[OFR2] Al1 Fe1 Ga1 [I4mm], at 8 GPa: V/N = 11.9 Å³/atom
[r2SCAN+U] Cu2 Fe1 O4 [I4_1/amd]: V/N = 11.0 Å³/atom
[r2SCAN+U] LiIn2NpCl6 [C2/m]: V/N = 28.2 Å³/atom
[r²SCAN] Ge2 O3 S2 Sr1 [P2_1/c]: V/N = 18.6 Å³/atom
[r²SCAN] Sr2HfBiO6 [P21/c]: V/N = 14.6 Å³/atom
[r²SCAN] Cl6 Na2 Pd1 [P2_1/c]: V/N = 23.1 Å³/atom
[LDA] Cu1 In2 Ni1 [P4/mmm]: V/N = 15.2 Å³/atom
[r2SCAN+D3(BJ)] C5F2BrI2N [P21/c]: V/N = 20.1 Å³/atom
[r²SCAN] MnPt2Cu3 [Fddd]: V/N = 13.3 Å³/atom
[r2SCAN+rVV10] Bi1 Ga2 O5 [P2_1/c]: V/N = 11.3 Å³/atom
[PET-OMat-S+D3(BJ) (machine-learned potential)] Hg1 Mg1 S2 [R-3m]: V/N = 23.6 Å³/atom
[r²SCAN] O12 Y4 Zr3 [P-1]: V/N = 13.3 Å³/atom
[EAM (force field)] Al2 Ni1 Pt1 Ti2 [P-6m2]: V/N = 15.8 Å³/atom
[r²SCAN] Bi1 Rh2 Se2 [P2_1/m]: V/N = 21.1 Å³/atom
[r²SCAN] Al6 Pt1 Sr1 [P4/mmm]: V/N = 20.0 Å³/atom
[PBEsol] As4 Cd3 P4 Zn1 [P1]: V/N = 22.1 Å³/atom
[r²SCAN] C1 Te1 Y2 [R-3m]: V/N = 22.4 Å³/atom
[MEAM (force field)] Co1 Fe1 Mn1 Ni1 [R3m], +3% biaxial strain in the (0001) plane: V/N = 11.9 Å³/atom
[r2SCAN+U] Cu2 Ge3 O8 [C2/m]: V/N = 10.3 Å³/atom
[r²SCAN] Bi1 Co1 S2 [R-3m]: V/N = 19.8 Å³/atom
[r2SCAN+rVV10] KCeSe4 [P4/nbm]: V/N = 27.9 Å³/atom
[PET-OMAD-S (machine-learned potential)] Zr4V3CrGe4 [C2/m], at 10 GPa: V/N = 15.3 Å³/atom
[PET-OMAD-S+D3(BJ) (machine-learned potential)] AgNa4Cl5 [Immm]: V/N = 20.5 Å³/atom
[mBEEF] Al4 As3 N1 [Amm2], +1.5% biaxial strain in the (001) plane: V/N = 19.4 Å³/atom